First-principles data

## GaAl3N4 (P-4m2)
MACE-MPA-0+D3(BJ) (machine-learned potential) results
volume of the conventional unit cell: 85.55 Å³
number of formula units Z: 1
volume per atom: 10.69 Å³

## calcium lanthanum aluminum oxide CaLa2Al2O7 (I4/mmm, #139)
HSE results
volume of the conventional unit cell: 282.0 Å³
number of formula units Z: 2

## ZrTaNbN3 (Amm2)
GGA-PBEsol results
volume of the conventional unit cell (24 atoms): 260.3 Å³

## PrPt2 (Fd-3m)
r²SCAN-L results
volume of the conventional unit cell: 481.7 Å³
number of formula units Z: 8
volume per atom: 20.07 Å³

## ZnGaAlTeSe3 (P1, #1)
r²SCAN+rVV10 results
volume of the conventional unit cell (7 atoms): 177.9 Å³
volume per atom: 25.41 Å³

## intermetallic MgLaYAl (F-43m, #216)
DFT-LDA results
volume of the conventional unit cell: 402.3 Å³
number of atoms in the cell: 16

## In5AlN5As (P3m1, #156)
r²SCAN results
volume of the conventional unit cell: 196.5 Å³
number of atoms in the cell: 12

## intermetallic TiMoNiAu (P4mm, #99)
r²SCAN results
volume of the conventional unit cell (Z = 1): 59.39 Å³

## yttrium bismuth oxide Y3BiO (Pm-3m, #221)
GGA-PBEsol results
volume of the conventional unit cell: 107.2 Å³
number of formula units Z: 1
volume per atom: 21.45 Å³

## mercury zinc selenide HgZnSe2 (R3m, #160)
r²SCAN+rVV10 results
volume of the conventional unit cell (hexagonal axes): 306.5 Å³
number of atoms in the cell: 12
volume per atom: 25.54 Å³

## titanium tantalum carbide TiTaC2 (C2/m, #12)
PET-OMAD-S (machine-learned potential) results
volume of the conventional unit cell (Z = 4): 166.9 Å³
volume per atom: 10.43 Å³

## frankdicksonite (barium difluoride)
r²SCAN-L results
volume of the conventional unit cell: 234.8 Å³
number of atoms in the cell: 12

## intermetallic TaMnRuAl (F-43m, #216)
DFT-LDA results
volume of the conventional unit cell: 214.8 Å³
number of formula units Z: 4
volume per atom: 13.42 Å³

## YNi (Pm-3m)
r²SCAN+rVV10 results
volume of the conventional unit cell (Z = 1): 37.70 Å³

## indium gallium aluminum arsenide In4GaAl3As8 (P-4m2, #115)
GGA-PBEsol results
volume of the conventional unit cell: 405.1 Å³
number of formula units Z: 1
volume per atom: 25.32 Å³

## LaScO3 (P63/mmc)
GGA-PBEsol results
volume of the conventional unit cell: 147.6 Å³
number of atoms in the cell: 10

## zinc-blende gallium(III) antimonide (F-43m, #216)
WC results
volume of the conventional unit cell (Z = 4): 228.8 Å³

## intermetallic Ti4Ru5Al (P4/mmm, #123)
GGA-PBEsol results
volume of the conventional unit cell: 139.3 Å³
number of atoms in the cell: 10

## rubidium potassium iodide Rb4KI5 (I4/mmm, #139)
HSE results
volume of the conventional unit cell: 1009 Å³
number of formula units Z: 2

## K2PtCl6-type rubidium hexachlorotitanate(IV)
MACE-MPA-0 (machine-learned potential) results
volume of the conventional unit cell: 1088 Å³
number of formula units Z: 4

## CsCl-type YZn
r²SCAN+rVV10 results
volume of the conventional unit cell: 44.78 Å³
number of atoms in the cell: 2
volume per atom: 22.39 Å³

## Ag2Te2S (C2/m)
SG4 results
volume of the conventional unit cell: 518.0 Å³
number of formula units Z: 4

## NiCu2Zn (P4/mmm)
r²SCAN results
volume of the conventional unit cell: 46.00 Å³
number of atoms in the cell: 4

## lutetium manganese oxide Lu5Mn2O12 (C2/m, #12)
GGA-PBE results
volume of the conventional unit cell: 463.2 Å³
number of atoms in the cell: 38
volume per atom: 12.19 Å³

## gallium aluminum sulfide GaAlS3 (R32, #155)
GGA-PBEsol results
volume of the conventional unit cell (hexagonal axes): 525.4 Å³
number of formula units Z: 6
volume per atom: 17.51 Å³

## Sn6STe5 (P-3m1)
MACE-MPA-0 (machine-learned potential) results
volume of the conventional unit cell (Z = 1): 375.9 Å³

## GaAlBN3 (Cm, #8)
r²SCAN+D3(BJ) results
volume of the conventional unit cell (Z = 4): 222.0 Å³

## potassium scandium telluride KScTe2 (R-3m, #166)
r²SCAN+rVV10 results
volume of the conventional unit cell (hexagonal axes): 383.4 Å³
number of formula units Z: 3

## MnPd4In (P2/m)
r²SCAN results
volume of the conventional unit cell: 188.0 Å³
number of atoms in the cell: 12

## Ta2CuCS2 (P3m1, #156)
LAK results
volume of the conventional unit cell (6 atoms): 90.67 Å³
volume per atom: 15.11 Å³

## MgNiZn (Cmcm)
r²SCAN results
volume of the conventional unit cell (Z = 4): 165.1 Å³

## Na2CsNbO4 (I-42m)
HISS results
volume of the conventional unit cell (Z = 2): 285.9 Å³
volume per atom: 17.87 Å³